DFT results

## WCrMnGa (F-43m)
DFT-r2SCAN results
cell volume per atom: 13.1 Å^3/atom

## AuGaSi (C2/m)
DFT-r2SCAN results
width of the hyperbolic region: 0.00 eV
⟨ε2^inter⟩ (800–2500 nm): 33

## monoclinic manganese platinum sulfide (Mn₂PtS₆) (C2/m), T = 300 K
r2SCAN+rVV10 results
percentage ratio of third-order to harmonic forces under classical thermal sampling: 16
4ph percentage of the scattering rate of heat-carrying modes: 6
percentage of κ_lat carried by phonon coherences: 0.00

## tetragonal ordered W₀.₅Mo₀.₅Si₂(1 1 0) (P4/mmm)
DFT-r2SCAN results
E_surf: 2.37 J/m^2

## orthorhombic tantalum cobalt boride (TaCoB) (Pmmn)
DFT-r2SCAN results
DOS at EF: 0.28 per eV per atom

## trigonal WVS₃Se (P3m1)
HSE06+D3(BJ) results
modulus of rigidity (Hill average): 49.10 GPa
Young's modulus (Voigt–Reuss–Hill average): 119.2 GPa
C11: 235.4 GPa
C12: 61.01 GPa
C13: 12.51 GPa
C33: 82.27 GPa

## Sb3O4Cl (P2/c)
DFT-r2SCAN results
high-frequency dielectric constant: 4.74
ε0 − ε∞: 43.6
n: 2.18
Δn: 0.098
sub-bandgap reflectance: 0.137
electronic polarizability: 19.4 Å³ per formula unit

## amorphous Ti₀.₉₂Pb₀.₀₈O₁.₉₂
r2SCAN+rVV10 results
remark: a learned potential made the glass
glass-limit thermal conductivity at room temperature from Cahill's formula: 1.1 W m-1 K-1
Cahill minimum lattice thermal conductivity κ_min at high temperature: 1.3 W m-1 K-1
longitudinal sound velocity: 5.74 km s⁻¹
vT: 3.02 km s⁻¹

## rhombohedral lanthanum indium sulfide (LaInS₂) (R3̄m), -1.5% isotropic strain within the (0001) plane
PET-OMat-S (machine-learned potential) results
strain energy: 3.012 meV/atom
average in-plane stress (tensile positive): -1.109 GPa

## orthorhombic intermetallic NbPt₅ (Cmmm)
DFT-r2SCAN results
4d-projected electron count per Nb site in the occupied bands: 4.0
occupied Nb 4d band centre relative to EF: -4.01 eV
5d-projected electron count per Pt site in the occupied bands: 8.9
occupied Pt 5d band centre relative to EF: -3.73 eV

## BaMg3(CO3)4 (R32), Mg vacancy
r2SCAN with HSE06 band edges results
remark: further charges may be stable
unpaired electron count at charge 0: 2
unpaired electron count at charge -1: 1
unpaired electron count at charge -2: 0.00

## vertical ZrSe₃/BiOI heterostructure of monolayers
r2SCAN+rVV10 with HSE06 band edges results
remark: this method failed a lab check: barrier for holes
barrier height for holes going from BiOI to ZrSe₃: -1.02 eV

## cubic thallium molybdenum oxide (Tl₆Mo₂O₉) (Fm3̄m)
DFT-HSE06 results
theoretical band gap Eg: 2.41 eV

## orthorhombic intermetallic VRhIr₄ (Cmmm)
DFT-r2SCAN results
resistivity × MFP, worst axis: 12.9 ×10⁻¹⁶ Ω m²

## In3O2 (Cmme)
DFT-r2SCAN results
cell volume per atom: 22.4 Å^3/atom

## rhombohedral Sn₂Ge₂STe₃ (R3m)
PBE0 results
theoretical direct gap Eg,dir: 1.360 eV

## orthorhombic intermetallic BaMg₂Co (Cmcm)
MACE-MPA-0 (machine-learned potential) results
ΔHf: 0.14 eV atom⁻¹

## Mg4SiGeO8 (Pmc21)
SevenNet-0 (machine-learned potential) results
speed of sound (shear waves, polycrystal): 4.277 km s⁻¹
θD from elastic constants: 636.2 K

## monoclinic thallium manganese hafnium sulfide (Tl₂MnHf₂S₆) (C2/m)
DFT-r2SCAN results
effective mass of electrons: 0.95 m_e

## beta-tellurium dioxide (Pbca), conduction electrons
HSE06+SOC results
Seebeck coefficient S at T = 600 K and doping concentration 1e+18 cm⁻³: -509 uV/K
Seebeck coefficient S at T = 600 K and doping concentration 1e+19 cm⁻³: -312 uV/K
Seebeck coefficient S at T = 600 K and doping concentration 1e+20 cm⁻³: -134 uV/K

## tetragonal intermetallic Ta₂Nb₅Pt (I4/mmm)
DFT-r2SCAN results
5d-projected electron count per Ta site in the occupied bands: 4.0
occupied Ta 5d band centre relative to EF: -1.89 eV
4d-projected electron count per Nb site in the occupied bands: 4.3
occupied Nb 4d band centre relative to EF: -2.01 eV
5d-projected electron count per Pt site in the occupied bands: 8.7
occupied Pt 5d band centre relative to EF: -4.38 eV

## monoclinic intermetallic Mo₅Re (C2/m)
DFT (LDA) results
electronic DOS in a window of about ±0.2 eV centered on the Fermi energy: 0.795 states/eV per atom

## tetragonal strontium chromium oxide (Sr₄Cr₃O₁₀) (I4/mmm)
r2SCAN+U shifted to the HSE06 gap results
theoretical absorption onset relative to the band gap: 0.37 eV
direct absorption edge (α = 10 μm⁻¹): 2.48 eV
direct-transition absorption coefficient α(589 nm): 0.011 per μm
ideal solar cell efficiency for a 0.5 μm thick absorber with direct absorption only: 12.7 %

## rhombohedral intermetallic Ba₂CuZn₆Ga (R3̄m)
DFT-r2SCAN results
EFG Vzz (Ba): -8.86 ×10²¹ V/m²
Ba quadrupolar asymmetry parameter ηQ: 0.00
unsigned quadrupole coupling constant (QCC) of Ba: 50.5 MHz
highest-frequency Ba NQR line: 25.3 MHz
EFG Vzz (Cu): 0.64 ×10²¹ V/m²
Cu quadrupolar asymmetry parameter ηQ: 0.00